Crystal	Space group	Case	Functional	Remark	Result
orthorhombic TiSn3O8	Immm	Al at the Ti position (Al(Ti))	DFT-HSE06	further charges may be stable	(+1/0) level relative to the valence band maximum 0.40 eV; (+1/0) level's depth below the conduction band minimum 3.38 eV; (0/−1) level relative to the valence band maximum 0.50 eV; (0/−1) level's depth below the conduction band minimum 3.29 eV
orthorhombic BaNpS3	Pnma	-	r2SCAN+rVV10	-	elastic stiffness C44 24.1 GPa; elastic stiffness C55 34.8 GPa; elastic stiffness C66 29.0 GPa
tetragonal Mn2Fe5AlB2	P4/mbm	-	DFT-r2SCAN	-	atomic volume 10.4 Å^3/atom
monoclinic FrCrP2S7	C2	-	r2SCAN+rVV10	-	electron effective mass m_e* along the b direction 2.3 m_0; conduction-band effective mass 9° off the bc-plane normal 16 m_0
CuAlO(AsO4)	P21/c	-	DFT-r2SCAN	-	average Cu Bader charge 1.27 e; average Al Bader charge 2.58 e; average As Bader charge 2.89 e; average O Bader charge -1.35 e
tetragonal Ta3Mo3C4	P4mm	neutral Mo vacancy (V(Mo)) (site 1 of 3), 40 atoms/cell	DFT-r2SCAN	-	average outward movement of the atoms coordinating the defect site -0.100 Å; displacement d_max of the most displaced host atom 0.189 Å
beta-Cr2N	P-31m	ε_[0001] = -0.8%, uniaxial	DFT-r2SCAN	-	average strain perpendicular to the loading direction 0.315 %
Y3Ag4AsS8	R-3m	-	DFT-r2SCAN	-	in-plane electron effective mass m*_ab 0.24 m_0; electron effective mass along the c axis 0.37 m_0
wurtzite AlAs	P63mc	interstitial As	r2SCAN with HSE06 band edges	further charges may be stable	(+3/+1) level relative to the valence band maximum 0.14 eV; (+3/+1) level's depth below the conduction band minimum 2.26 eV; (0/−1) level relative to the valence band maximum 1.16 eV; (0/−1) level's depth below the conduction band minimum 1.23 eV
cubic Ni2GeO4	Fd-3m	-	DFT-HSE06	-	frequency of the highest optical mode at Γ calculated with the HSE06 hybrid functional, neglecting LO–TO splitting 770 cm⁻¹; IR intensity of the strongest mode (HSE06) 1945 km/mol per formula unit; volume-normalized sum of all IR mode intensities calculated with HSE06 57.65 km/mol per Å³; fraction of the total IR intensity in the strongest line (HSE06) 48 %; position of the strongest IR peak (HSE06) 663 cm⁻¹
orthorhombic Ba3Pd2Bi7	Cmmm	-	r2SCAN+rVV10	-	shear modulus G 15.0 GPa; E 40.9 GPa; transverse contraction ratio 0.36; calculated density 9.15 g/cm3; bulk modulus (K) 49.7 GPa; universal anisotropy index A^U 0.20
tetragonal Pu2TcAu	P4/mmm	-	DFT-r2SCAN	-	theoretical band-gap energy 0.00 eV